Computed values

## LaFeCo2 [R-3m, #166]
r²SCAN results
remark: metallic, and in good metals electrons carry most of the heat
bulk over shear modulus: 4.07
longitudinal sound speed: 4.01 km/s
transverse sound speed: 1.72 km/s
mean sound speed: 1.95 km/s
Debye temperature: 220 K
minimum lattice thermal conductivity: 0.60 W/(m K)

## Ba3SrCa2Te6 [C2/m, #12]
r2SCAN+rVV10 results
bulk over shear modulus: 1.68
longitudinal sound speed: 3.63 km/s
transverse sound speed: 2.09 km/s
mean sound speed: 2.32 km/s
Debye temperature: 205 K
minimum lattice thermal conductivity: 0.38 W/(m K)